Calculated properties

Q: What does r²SCAN give for Mn3Al4Si2 in C2, no. 5?
A: The cell volume (Z = 4) is 466.2 Å³.

Q: What does r²SCAN give for Y10Ga3As3 in P-62m?
A: The cell volume (Z = 1) is 403.0 Å³ and the volume per atom is 25.19 Å³.

Q: What does r2SCANh give for Bi2Ti2O7 in P41212?
A: The cell volume (Z = 4) is 561.4 Å³.

Q: What does r²SCAN give for Ir2ZnZr in I4/mmm, no. 139?
A: The cell volume (8 atoms) is 125.2 Å³.

Q: What does PBE give for Cu2NF in P-4m2?
A: The cell volume (4 atoms) is 48.46 Å³.

Q: What does r2SCAN+rVV10 give for LuPbAsI2 in P-6m2, no. 187?
A: The cell volume is 218.0 Å³ and the number of formula units Z is 1.

Task: estimate the r2SCAN+rVV10 result for ordered Hg0.5Zn0.5Se0.5S0.5 in R3m, no. 160.
Answer: cell volume (hexagonal axes) 286.9 Å³ and number of atoms in the cell 12

Task: estimate the r²SCAN result for Pd14SnTe in P4/mmm, no. 123.
Answer: cell volume (Z = 1) 249.3 Å³

Task: estimate the PBEsol result for NaGaP in C2/m, no. 12.
Answer: cell volume 254.2 Å³, number of formula units Z 4 and volume per atom 21.18 Å³

Q: What does PET-OMat-S+D3(BJ) (machine-learned potential) give for GeSSe in P3m1?
A: The cell volume (Z = 1) is 63.88 Å³ and the volume per atom is 21.29 Å³.

Task: estimate the r²SCAN result for Zr6O in P-31m, no. 162.
Answer: cell volume 143.2 Å³, number of atoms in the cell 7 and volume per atom 20.46 Å³

Task: estimate the r²SCAN result for LiSiC in P-3m1, no. 164.
Answer: cell volume 75.18 Å³ and number of atoms in the cell 6

Q: What does r2SCAN+rVV10 give for Nd2O3 in P-3m1?
A: The cell volume is 76.60 Å³ and the number of atoms in the cell is 5.

Task: estimate the r2SCAN+rVV10 result for anilite (Cu7S4).
Answer: cell volume 658.2 Å³ and number of atoms in the cell 44

Task: estimate the r²SCAN result for delta-MoN in P63mc, no. 186.
Answer: cell volume (Z = 8) 160.6 Å³

Task: estimate the revPBE result for Sn2SSe in Pmm2, no. 25.
Answer: cell volume 110.7 Å³, number of formula units Z 1 and volume per atom 27.67 Å³

Task: estimate the r2SCAN+rVV10 result for CaGe4O9 in C2, no. 5.
Answer: cell volume (Z = 2) 335.9 Å³ and volume per atom 12.00 Å³

Q: What does rev-vdW-DF2 give for MoO2Cl2 in Pmc21, no. 26?
A: The cell volume is 239.2 Å³ and the number of atoms in the cell is 10.

Task: estimate the PET-OMAD-S (machine-learned potential) result for Be2Hf2AlSb in P-6m2, no. 187.
Answer: cell volume (6 atoms) 96.73 Å³

Q: What does MACE-MPA-0 (machine-learned potential) give for Mg2HfGa in P4/mmm?
A: The cell volume (4 atoms) is 78.06 Å³ and the volume per atom is 19.52 Å³.

Task: estimate the PBEsol result for Hf6CN in P312, no. 149.
Answer: cell volume 138.8 Å³ and number of atoms in the cell 8

Q: What does r²SCAN give for La5AgZn4 in P4/mmm, no. 123?
A: The cell volume (10 atoms) is 267.1 Å³.

Q: What does r2SCAN+rVV10 give for Ag4ICl8 in C2/m, no. 12?
A: The cell volume is 699.7 Å³, the number of formula units Z is 2 and the volume per atom is 26.91 Å³.

Task: estimate the SCAN result for MgLa2O4 in Cmce.
Answer: cell volume 381.7 Å³ and number of formula units Z 4

Q: What does r²SCAN give for Li14N5 in C2, no. 5?
A: The cell volume (38 atoms) is 438.5 Å³.

Task: estimate the GFN1-xTB (tight binding) result for GeSi3C4 in R3m (remark: doubtful: it relaxed to a cell whose proportions differ from the given one's by over 8%).
Answer: cell volume (hexagonal axes) 296.7 Å³, number of formula units Z 3 and volume per atom 12.36 Å³

Q: What does HSE06 give for Ag3Cd2HgP3S12 in C2, no. 5?
A: The cell volume (42 atoms) is 1042 Å³.

Task: estimate the r2SCAN+rVV10 result for BaCN2 in C2/m, no. 12.
Answer: cell volume 159.7 Å³ and number of formula units Z 2

Q: What does r²SCAN give for Ta4TiN5 in P-6m2, no. 187?
A: The cell volume is 106.3 Å³ and the number of atoms in the cell is 10.

Q: What does rev-vdW-DF2 give for TlSnF3 in Cc, no. 9?
A: The cell volume (Z = 4) is 398.8 Å³.

Task: estimate the SevenNet-0 (machine-learned potential) result for Pt2Zn2Ge in P-3m1.
Answer: cell volume 85.15 Å³, number of atoms in the cell 5 and volume per atom 17.03 Å³

Q: What does r²SCAN give for Ca5(BO3)3F in Cm, no. 8?
A: The cell volume is 452.2 Å³ and the number of formula units Z is 2.